rhombohedral ferric fluoride (R-3c) | MACE-MPA-0 (machine-learned potential) | unit-cell volume (hexagonal axes): 352.4 Å³ | number of atoms in the cell: 24
cubic PbHfO3 (Pm-3m) | PBEsol+U | unit-cell volume: 68.93 Å³ | number of atoms in the cell: 5
spinel MnNi2O4 | SevenNet-l3i5 (machine-learned potential) (remark: not the ground state) | unit-cell volume: 583.2 Å³ | number of atoms in the cell: 56 | volume per atom: 10.41 Å³
MnFe3 (P-6m2) | PBEsol | unit-cell volume (4 atoms): 39.65 Å³